DFT results

Formula; Symmetry; System; Theory; Lowest Γ-point phonon frequency excluding acoustic modes (imaginary reported as negative) [cm^-1]
tetragonal PdTa; P4/nmm; -3% biaxial strain in the (001) plane; PBEsol; 133.6